DFT (r2SCAN) predicts that Cu2LiKTe2 [C2/m] has a number of electrons in occupied 5p states per Te atom of 5.0 and a band center ε_5p − E_VBM of occupied Te states of -3.00 eV.

DFT (r2SCAN) gives NiTm2As2 [P6_3/mmc] a number of electrons in occupied 5d states per Tm atom of 2.1, a number of electrons in occupied 3d states per Ni atom of 9.0, a Ni 3d-band center vs. EF (occupied states) of -1.78 eV, a number of electrons in occupied 4s states per As atom of 1.5, an As 4s-band center vs. EF (occupied states) of -11.42 eV and a number of electrons in occupied 4p states per As atom of 3.9.

DFT (r2SCAN) gives SnRh4As3 [Pm] a number of electrons in occupied 4s states per As atom of 1.6, an As 4s-band center vs. EF (occupied states) of -12.07 eV, a number of electrons in occupied 4p states per As atom of 3.3 and an As 4p-band center vs. EF (occupied states) of -4.64 eV.

DFT (r2SCAN) predicts that In12GeBi3 [P4/mmm] has a number of electrons in occupied 5s states per In atom of 1.4, an In 5s-band center vs. EF (occupied states) of -4.40 eV, a number of electrons in occupied 5p states per In atom of 1.6, an In 5p-band center vs. EF (occupied states) of -3.71 eV, a number of electrons in occupied 4s states per Ge atom of 1.7 and a Ge 4s-band center vs. EF (occupied states) of -7.51 eV.

DFT (r2SCAN) gives Nd2LiHO3 [Immm] a number of electrons in occupied 5d states per Nd atom of 1.4, a band center ε_5d − E_VBM of occupied Nd states of -3.00 eV, a number of electrons in occupied 2p states per O atom of 5.0, a band center ε_2p − E_VBM of occupied O states of -2.45 eV, a number of electrons in occupied 1s states per H atom of 1.3 and a band center ε_1s − E_VBM of occupied H states of -2.53 eV.

DFT (r2SCAN) gives MoFeAs2 [Pmc21] a number of electrons in occupied 4p states per As atom of 3.5 and an As 4p-band center vs. EF (occupied states) of -4.41 eV.

r2SCAN+rVV10 predicts that Ce2NaRb3S6 [C2/m] has a number of electrons in occupied 4p states per Rb atom of 6.0, a band center ε_4p − E_VBM of occupied Rb states of -9.78 eV, a number of electrons in occupied 5d states per Ce atom of 2.1, a number of electrons in occupied 4f states per Ce atom of 1.0, a band center ε_4f − E_VBM of occupied Ce states of -0.35 eV and a number of electrons in occupied 3p states per S atom of 4.8.

DFT (r2SCAN) gives Pd4Sr2GeP3 [P-4m2] a number of electrons in occupied 4d states per Pd atom of 9.3, a Pd 4d-band center vs. EF (occupied states) of -3.61 eV, a number of electrons in occupied 4s states per Ge atom of 1.6, a Ge 4s-band center vs. EF (occupied states) of -8.39 eV, a number of electrons in occupied 4p states per Ge atom of 2.8 and a Ge 4p-band center vs. EF (occupied states) of -3.34 eV.

DFT (r2SCAN) predicts that Cs3NaOs2O9 [P63/mmc] has a number of electrons in occupied 5p states per Cs atom of 5.9, a band center ε_5p − E_VBM of occupied Cs states of -7.73 eV, a number of electrons in occupied 5d states per Os atom of 4.9, a band center ε_5d − E_VBM of occupied Os states of -6.43 eV, a number of electrons in occupied 2p states per O atom of 4.8 and a band center ε_2p − E_VBM of occupied O states of -3.87 eV.

r2SCAN+rVV10 gives C3H9Cl3GaSb [Pnma] a number of electrons in occupied 2p states per C atom of 3.6, a band center ε_2p − E_VBM of occupied C states of -3.35 eV, a number of electrons in occupied 1s states per H atom of 0.7, a band center ε_1s − E_VBM of occupied H states of -5.25 eV, a number of electrons in occupied 3p states per Cl atom of 5.5 and a band center ε_3p − E_VBM of occupied Cl states of -1.39 eV.

DFT (r2SCAN) predicts that GaPt4Ba2Sb3 [P-4m2] has a number of electrons in occupied 5p states per Ba atom of 6.0, a Ba 5p-band center vs. EF (occupied states) of -13.41 eV, a number of electrons in occupied 5d states per Pt atom of 9.2, a Pt 5d-band center vs. EF (occupied states) of -3.38 eV, a number of electrons in occupied 4s states per Ga atom of 1.4 and a Ga 4s-band center vs. EF (occupied states) of -6.26 eV.

r2SCAN+rVV10 predicts that Ba3MnNpS6 [R-3c] has a number of electrons in occupied 5p states per Ba atom of 6.0, a band center ε_5p − E_VBM of occupied Ba states of -12.84 eV, a number of electrons in occupied 3d states per Mn atom of 5.3, a band center ε_3d − E_VBM of occupied Mn states of -2.93 eV, a number of electrons in occupied 6d states per Np atom of 2.4 and a number of electrons in occupied 5f states per Np atom of 3.9.

DFT (r2SCAN) gives FeMnV2 [P4/mmm] a number of electrons in occupied 3d states per V atom of 3.9, a V 3d-band center vs. EF (occupied states) of -2.15 eV, a number of electrons in occupied 3d states per Mn atom of 5.8, a Mn 3d-band center vs. EF (occupied states) of -2.69 eV, a number of electrons in occupied 3d states per Fe atom of 6.7 and a Fe 3d-band center vs. EF (occupied states) of -3.19 eV.

DFT (r2SCAN) predicts that Ga5PdLa [P4/mmm] has a number of electrons in occupied 5d states per La atom of 2.6, a La 5d-band center vs. EF (occupied states) of -2.91 eV, a number of electrons in occupied 4f states per La atom of 0.2, a La 4f-band center vs. EF (occupied states) of -1.40 eV, a number of electrons in occupied 4d states per Pd atom of 9.2 and a Pd 4d-band center vs. EF (occupied states) of -4.18 eV.

DFT (r2SCAN) gives FeV3Nb2 [P6_3/mmc] a number of electrons in occupied 4d states per Nb atom of 4.3, a Nb 4d-band center vs. EF (occupied states) of -1.95 eV, a number of electrons in occupied 3d states per V atom of 4.0, a V 3d-band center vs. EF (occupied states) of -1.68 eV, a number of electrons in occupied 3d states per Fe atom of 6.8 and a Fe 3d-band center vs. EF (occupied states) of -2.38 eV.

DFT (r2SCAN) gives CoFe5Zr6 [Immm] a number of electrons in occupied 4d states per Zr atom of 3.2, a Zr 4d-band center vs. EF (occupied states) of -2.21 eV, a number of electrons in occupied 3d states per Fe atom of 6.9, a Fe 3d-band center vs. EF (occupied states) of -1.65 eV, a number of electrons in occupied 3d states per Co atom of 7.8 and a Co 3d-band center vs. EF (occupied states) of -2.32 eV.

DFT (r2SCAN) predicts that CaAg3Al2 [Cmmm] has a number of electrons in occupied 4d states per Ag atom of 9.8, an Ag 4d-band center vs. EF (occupied states) of -5.42 eV, a number of electrons in occupied 3p states per Al atom of 2.8 and an Al 3p-band center vs. EF (occupied states) of -3.00 eV.

r2SCAN+rVV10 gives InScGeBr6 [P312] a number of electrons in occupied 3d states per Sc atom of 1.6, a number of electrons in occupied 5s states per In atom of 1.9, a band center ε_5s − E_VBM of occupied In states of -2.40 eV, a number of electrons in occupied 5p states per In atom of 0.8, a number of electrons in occupied 4s states per Ge atom of 2.0 and a band center ε_4s − E_VBM of occupied Ge states of -6.48 eV.

r2SCAN+U+rVV10 gives MnTlIBr2 [P2_1/m] a number of electrons in occupied 6s states per Tl atom of 2.0, a band center ε_6s − E_VBM of occupied Tl states of -3.75 eV, a number of electrons in occupied 6p states per Tl atom of 0.9, a number of electrons in occupied 3d states per Mn atom of 5.2, a band center ε_3d − E_VBM of occupied Mn states of -3.49 eV and a number of electrons in occupied 5p states per I atom of 5.4.

DFT (r2SCAN) gives La2VPt3Si4 [P-4m2] a number of electrons in occupied 5d states per Pt atom of 8.9, a Pt 5d-band center vs. EF (occupied states) of -4.23 eV, a number of electrons in occupied 3p states per Si atom of 2.9 and a Si 3p-band center vs. EF (occupied states) of -3.55 eV.

r2SCAN+rVV10 predicts that SnCs3Cl7 [P4/mbm] has a number of electrons in occupied 5p states per Cs atom of 6.0, a band center ε_5p − E_VBM of occupied Cs states of -6.38 eV, a number of electrons in occupied 5s states per Sn atom of 1.0, a band center ε_5s − E_VBM of occupied Sn states of -8.48 eV, a number of electrons in occupied 5p states per Sn atom of 1.8 and a number of electrons in occupied 3p states per Cl atom of 5.6.

DFT (r2SCAN) gives InY2N [Cmcm] a number of electrons in occupied 2p states per N atom of 4.1 and a N 2p-band center vs. EF (occupied states) of -3.70 eV.

r2SCAN+rVV10 predicts that C14H9ClF2O2S [P-1] has a number of electrons in occupied 2p states per C atom of 2.8, a band center ε_2p − E_VBM of occupied C states of -4.65 eV, a number of electrons in occupied 1s states per H atom of 0.7, a band center ε_1s − E_VBM of occupied H states of -5.76 eV, a number of electrons in occupied 2p states per O atom of 4.8 and a band center ε_2p − E_VBM of occupied O states of -3.25 eV.

DFT (r2SCAN) predicts that BaCu(PO4)F [P212121] has a number of electrons in occupied 5p states per Ba atom of 6.0, a band center ε_5p − E_VBM of occupied Ba states of -11.19 eV, a number of electrons in occupied 3d states per Cu atom of 9.2, a band center ε_3d − E_VBM of occupied Cu states of -2.27 eV, a number of electrons in occupied 3p states per P atom of 1.1 and a band center ε_3p − E_VBM of occupied P states of -5.95 eV.